At the DFT-r2SCAN level, Zn2Pt4Hf3 (C2/m) shows an ε_1 at 633 nm of -1.5 and an imaginary part of the dielectric constant at a wavelength of 633 nm of 16.
According to DFT-r2SCAN, ScMgAgAl (F-43m) has an ε_1 at 633 nm of -2.8 and an imaginary part of the dielectric constant at a wavelength of 633 nm of 13.
According to DFT-r2SCAN, AlPt5Hf (P4/mmm) has an ε_1 at 633 nm of 23 and an imaginary part of the dielectric constant at a wavelength of 633 nm of 36.
At the DFT-r2SCAN level, Mn3Fe5 (Cmmm) shows an ε_1 at 633 nm of -1.9 and an imaginary part of the dielectric constant at a wavelength of 633 nm of 26.